Simulation summary

r2SCAN+rVV10 with HSE06 band edges gives a Cd_S center in hexagonal CdS (cadmium sulfide) (space group P6₃mc) (2b site (1/3, 2/3, 0.44), under the growth conditions most favorable for the defect) a formation energy with Fermi level in mid gap of 1.48 eV.
r²SCAN gives rhombohedral ordered Ba₀.₂₅Sr₀.₃₇₅Ca₀.₃₇₅ (space group R32) a field gradient Vzz (Ba) of -1.05 ×10²¹ V/m², a field gradient's asymmetry (Ba) of 0.66, a quadrupole coupling size (Ba) of 6.00 MHz, a highest NQR line (Ba) of 3.21 MHz, a field gradient Vzz (Sr) of 1.73 ×10²¹ V/m² and a field gradient's asymmetry (Sr) of 0.30.
r2SCAN+rVV10 predicts that tetragonal Rb₉Ca₅GaBr₁₀F₁₀ (space group I4) has a formation energy of -2.8 eV/atom.
r²SCAN gives monoclinic Y₄PtPSe₂ (space group P2/m) a reflectance (450 nm) of 32 %, a reflectance (550 nm) of 23 %, a reflectance (633 nm) of 18 % and a reflectance (650 nm) of 18 %.
r2SCAN+rVV10 with HSE06 band edges gives a Sn_In center in cubic ordered In₀.₈₇₅Al₀.₁₂₅P (space group F-43m) (on the 4a site, fractional coordinates 0, 0, 0) a transition level above valence band (+1/0) of 1.69 eV and a transition level below conduction band (+1/0) of 0.01 eV.
HSE06 predicts that monoclinic CsCu₂AuS₂ (cesium copper gold sulfide) (space group C2/m) has a calculated band gap of 2.3 eV.
r²SCAN gives tetragonal Sr₂AgGa intermetallic (space group P4/mmm) a resistivity times mean free path along worst axis of 16.0 ×10⁻¹⁶ Ω m².
r²SCAN gives monoclinic Ta₂Al₃ intermetallic (space group C2/m) an interband ε2 (0.5 eV) of 26, an interband ε2 (0.75 eV) of 27, an interband ε2 (1 eV) of 27, an interband ε2 (1.25 eV) of 29, an interband ε2 (1.5 eV) of 29 and an interband ε2 (2 eV) of 22.
r2SCAN with HSE06 band edges gives F on O's site in La2ZnPdO6 (space group P21/c) (site 4e at 0.34 0.21 0.05) a transition level above valence band (+1/0) of 2.14 eV, a transition level below conduction band (+1/0) of 0.80 eV, a transition level above valence band (0/-1) of 2.84 eV and a transition level below conduction band (0/-1) of 0.10 eV.
r²SCAN predicts that Ba3CdTa2O9 (space group P-3m1) (remark: has imaginary modes) has a most imaginary phonon frequency of -36 cm-1, a highest phonon frequency of 845 cm-1 and a highest longitudinal phonon frequency at gamma of 835 cm-1.
r²SCAN gives CrTh2N3 (space group Immm) a nearest neighbours (Cr–N) of 1.94 Å and a nearest neighbours (Th–N) of 2.43 Å.
PBEsol predicts that tetragonal Ti₄CuZn intermetallic (space group P4/mmm) has a volume of 15 Å³/atom.
r²SCAN gives AgZnGa2 (space group Pmna) a mean Bader basin volume (Ag) of 19.3 Å³, a mean Bader basin volume (Zn) of 15.1 Å³ and a mean Bader basin volume (Ga) of 17.0 Å³.
r²SCAN predicts that ErSi on In2AsP(001) has an interface energy of -0.08 J/m².
r2SCAN+rVV10 gives trigonal TiTe₂(0001) on a cubic VH₂(111) substrate a work of separation of 0.61 J/m², a shortest distance across of 2.55 Å and a contact potential of 0.58 eV.
r2SCAN+rVV10 predicts that rhombohedral Y₈Si₃PTe₄ (space group R-3m) has an elastic constant (C11) of 129 GPa, an elastic constant (C12) of 34.2 GPa, an elastic constant (C13) of 45.5 GPa, an elastic constant (C33) of 117 GPa, an elastic constant (C44) of 57.5 GPa and an elastic constant (C14) of -17.8 GPa.
r²SCAN gives Tl2UTe2O8 (space group P-1) an energy above hull of 0.0 meV/atom, a cohesive energy of 4.59 eV/atom, a density of 7.02 g/cm³ and a formation energy with spin-orbit coupling of -1.724 eV/atom.
r2SCAN+U gives Cu2FeO4 (space group I41/amd) a nearest neighbours (Cu–O) of 1.87 Å and a nearest neighbours (Fe–O) of 1.89 Å.
r²SCAN gives ErMn12 (space group I-4m2) a permittivity at 633 nm (ε1) of 2.1 and a permittivity at 633 nm (ε2) of 17.
r²SCAN gives the (100) surface of cubic CaIn₂O₄ (calcium indium oxide) (space group Fd-3m) (remark: may be polar) a surface energy of 1.6 J/m2.
HSE06 predicts that rhombohedral Mg₂CoZn₃ intermetallic (space group R-3m) has a formation energy of 0.0 eV/atom.
r²SCAN gives tetragonal Sr₃Au₂ intermetallic (space group P4/mbm) a resistivity times mean free path along worst axis of 26.6 ×10⁻¹⁶ Ω m².
r²SCAN predicts that orthorhombic V₂Co₃Ir₃ intermetallic (space group Pmmm) has an elastic constant (C44) of 210 GPa, an elastic constant (C55) of 182 GPa and an elastic constant (C66) of 230 GPa.
r2SCAN with HSE06 band edges gives a Li_Al center in orthorhombic K₂LiAlP₂ (potassium lithium aluminum phosphide) (space group Ibam) (remark: further charges may be stable) a transition level above valence band (-1/-2) of 1.02 eV and a transition level below conduction band (-1/-2) of 1.62 eV.